First-principles data

Task: estimate the HSE06 result for YLaSi2 (space group Amm2) (on the lattice of CaLaSi2).
Answer: computed band gap 0.00 eV

Q: What does HSE06 give for C$_6$H$_4$Br$_2$ClN (space group P2$_1$/c, no. 14)?
A: The computed band gap is 4.09 eV.

Q: What does r²SCAN give for PdF2-type CoF$_2$?
A: The computed band gap is 1.96 eV.

Task: estimate the HSE06 result for the (100) face of Ga1 N1 O2 Zn2 (space group Cmc2$_1$, no. 36) (14.4 Å film).
Answer: computed band gap 2.77 eV